Simulation summary

calcium-ferrite-type CaGa<sub>2</sub>O<sub>4</sub>, 600 K by r2SCAN → cubic anharmonic force as a percentage of the harmonic force at classical thermal displacements 19, 100 × τ<sub>4ph</sub>⁻¹/τ<sub>total</sub>⁻¹ for heat-carrying modes 7, percentage of κ<sub>lat</sub> carried by phonon coherences 23
Li1 P1 Sr1 [P6<sub>3</sub>/mmc], 600 K by r2SCAN → cubic anharmonic force as a percentage of the harmonic force at classical thermal displacements 23, 100 × τ<sub>4ph</sub>⁻¹/τ<sub>total</sub>⁻¹ for heat-carrying modes 11, percentage of κ<sub>lat</sub> carried by phonon coherences 7
Na1 Nb1 O2 [P6<sub>3</sub>/mmc], 600 K by r2SCAN → cubic anharmonic force as a percentage of the harmonic force at classical thermal displacements 17, 100 × τ<sub>4ph</sub>⁻¹/τ<sub>total</sub>⁻¹ for heat-carrying modes 11, percentage of κ<sub>lat</sub> carried by phonon coherences 2
As1 Mg1 O5 V1 [P2<sub>1</sub>2<sub>1</sub>2<sub>1</sub>], 600 K by r2SCAN → cubic anharmonic force as a percentage of the harmonic force at classical thermal displacements 23, 100 × τ<sub>4ph</sub>⁻¹/τ<sub>total</sub>⁻¹ for heat-carrying modes 29, percentage of κ<sub>lat</sub> carried by phonon coherences 65